DFT results

Compound & Symmetry & Functional & Remark & Result \\
\hline
orthorhombic Cu$_3$GeSi$_2$O$_9$ & Pmma, no. 51 & r2SCAN+U & - & unit cell volume 351.9 Å³; number of atoms in the cell 30 \\
monoclinic PtPdTe$_4$ & P2$_1$/c, no. 14 & PET-OMAD-S (machine-learned potential) & - & volume of the unit cell (Z = 2) 286.0 Å³ \\
orthorhombic BePbPAs & I2$_1$2$_1$2$_1$, no. 24 & PET-OMat-S (machine-learned potential) & - & volume of the conventional unit cell (Z = 4) 360.2 Å³ \\
orthorhombic InGaP$_2$ & Pmm2, no. 25 & r2SCAN & - & volume of the unit cell (4 atoms) 75.85 Å³ \\
trigonal Rb$_2$MnCl$_6$ & P-3m1, no. 164 & PBE & - & unit cell volume 273.2 Å³; number of formula units Z 1 \\
BaS3 & P-421m & r2SCAN & - & unit cell volume (Z = 2) 201.5 Å³ \\
hexagonal chromium(II) sulfide & P6$_3$/mmc, no. 194 & MACE-MPA-0 (machine-learned potential) & not the ground state & unit cell volume 57.07 Å³; number of formula units Z 2; volume per atom 14.27 Å³ \\
monoclinic Ta$_2$VCo$_2$Ni & C2/m, no. 12 & HSE06 & - & unit cell volume 155.1 Å³; number of atoms in the cell 12 \\
D022 niobium trialuminide & - & LDA & - & conventional cell volume (Z = 2) 122.4 Å³ \\
B4 magnesium selenide & - & PBEsol & - & cell volume V 104.6 Å³; number of formula units Z 2; volume per atom 26.14 Å³ \\
Sr2NbO4 & I4/mmm & r2SCAN+SOC & - & conventional cell volume (14 atoms) 204.2 Å³ \\
hexagonal CrZnSbTe & P6$_3$mc, no. 186 & r2SCAN & - & volume of the unit cell 199.7 Å³; number of formula units Z 2; volume per atom 24.96 Å³ \\
hexagonal Y$_3$LiAl$_3$Ge$_2$ & P-62m, no. 189 & optB88-vdW & - & cell volume (9 atoms) 181.8 Å³ \\
orthorhombic Ti$_3$Ta$_3$Si$_4$ & Amm2, no. 38 & MS1 & - & unit cell volume 305.5 Å³; number of atoms in the cell 20 \\
tetragonal barium oxide & P4$_2$/mnm, no. 136 & PET-MAD-S 1.6 (machine-learned potential) & - & unit cell volume 211.0 Å³; number of formula units Z 4; volume per atom 26.37 Å³ \\
rhombohedral Cd$_3$ZnSe$_4$ & R3m, no. 160 & PBEsol & - & cell volume (hexagonal axes) 639.2 Å³; number of atoms in the cell 24; volume per atom 26.63 Å³ \\
orthorhombic BiAlO$_3$ & Pca2$_1$, no. 29 & r2SCAN & - & conventional cell volume 624.8 Å³; number of formula units Z 8 \\
SnGe3Se4 & I4/mmm & PET-OMat-S (machine-learned potential) & - & unit cell volume 384.4 Å³; number of atoms in the cell 16 \\
CrMnPd6 & P4/mmm & PET-OMat-S (machine-learned potential) & - & volume of the unit cell (8 atoms) 119.5 Å³ \\
Ag2CdSnS4 & Ama2 & PBEsol & - & volume of the conventional unit cell (Z = 4) 762.1 Å³ \\
BaSrLaFeO6 & F-43m & r2SCAN & not the ground state & unit cell volume 578.6 Å³; number of atoms in the cell 40 \\
RbV2O5 & Pmmn & r2SCAN & - & cell volume V 248.0 Å³; number of formula units Z 2 \\
tetragonal CaRu$_2$GaP & I4mm, no. 107 & r2SCAN & - & unit cell volume (10 atoms) 170.3 Å³ \\
AuInO3 & C2/c & PET-MAD-S 1.6 (machine-learned potential) & - & conventional cell volume (Z = 4) 267.7 Å³; volume per atom 13.39 Å³ \\
rhombohedral Pt$_3$STe$_3$Se$_2$ & R3, no. 146 & SCAN+rVV10 & - & volume of the unit cell (hexagonal axes) 588.9 Å³; number of atoms in the cell 27; volume per atom 21.81 Å³ \\
orthorhombic GdY$_2$Ag$_3$In$_3$ & Amm2, no. 38 & PET-OMat-S (machine-learned potential) & - & unit cell volume 428.9 Å³; number of atoms in the cell 18 \\
tetragonal CuAuCdGeTe$_4$ & I-4, no. 82 & SCAN+rVV10 & - & volume of the conventional unit cell (16 atoms) 464.1 Å³ \\
Al$_2$LuO$_6$Y & R-3 & PBEsol & - & unit cell volume (hexagonal axes) 370.8 Å³; number of atoms in the cell 30 \\
rhombohedral SrCaS$_2$ & R-3m, no. 166 & PBEsol & - & volume of the conventional unit cell (hexagonal axes) 292.8 Å³; number of formula units Z 3 \\
monoclinic Nb$_2$Sn$_3$S$_{10}$ & C2/m, no. 12 & rVV10 & - & conventional cell volume 694.7 Å³; number of atoms in the cell 30 \\
Mg8SnSi2Ge & I4/mmm & optB88-vdW & - & unit cell volume 550.2 Å³; number of formula units Z 2; volume per atom 22.93 Å³ \\
trigonal CsGeO$_6$I & P312, no. 149 & PBEsol+D3(BJ) & - & unit cell volume (Z = 1) 147.4 Å³; volume per atom 16.37 Å³ \\